Compound  Symmetry  Theory  Result
ScCrF5  P21/c  r2SCAN+U  average Sc Bader charge 2.27 e; average Cr Bader charge 1.61 e; average F Bader charge -0.78 e
Rb4HgCl6  R-3c, #167  r2SCAN+rVV10  n(Rb 4p) per atom summed over filled states 6.0; centroid of the occupied Rb 4p PDOS (E_VBM = 0) -8.75 eV; n(Hg 5d) per atom summed over filled states 10; centroid of the occupied Hg 5d PDOS (E_VBM = 0) -4.96 eV; n(Cl 3p) per atom summed over filled states 5.7; centroid of the occupied Cl 3p PDOS (E_VBM = 0) -1.15 eV
α-silver orthovanadate  -  r2SCAN+rVV10  magnetic moment 0.00 μB/atom
SrZr2As3  P-3m1, #164  r²SCAN  formation energy per atom -1.36 eV/atom
Y4W2Si3C3  C2/c, #15  r²SCAN  partial DOS of Y 4d states at EF per eV and Y atom 0.43; partial DOS of W 5d states at EF per eV and W atom 0.66; partial DOS of Si 3p states at EF per eV and Si atom 0.23; partial DOS of C 2p states at EF per eV and C atom 0.11
Sc4Co3  R-3m, #166  r²SCAN  d ln μ/d ln V of the magnetic moment μ 2.95; bulk modulus (K) 78.2 GPa
rutile iridium(IV) oxide  -  r²SCAN  rms thermal displacement of Ir atoms parallel to c at 298 K 0.038 Å; rms thermal displacement of Ir atoms normal to the c axis at 298 K 0.044 Å; rms thermal displacement of O atoms parallel to c at 298 K 0.054 Å; rms thermal displacement of O atoms normal to the c axis at 298 K 0.067 Å
ZrGeSe3S  Cmc21, #36  r2SCAN+rVV10  E_exf 21.4 meV/Å^2; energy of exfoliation 69 meV/atom; ionisation energy of the monolayer 5.40 eV; monolayer electron affinity 4.07 eV
NiAg3O6  Cmmm, #65  r2SCAN+rVV10  formation energy per atom -0.15 eV/atom
LiTi2VN4  R-3m  r²SCAN  mean atomic volume 9.4 Å³/atom
ScUS3  Cmcm, #63  r²SCAN  U spin moment magnitude (with SOC) 2.30 μB
C8H22N8NiO10  P-1, #2  r2SCAN+rVV10  electron band mass 24.00 m₀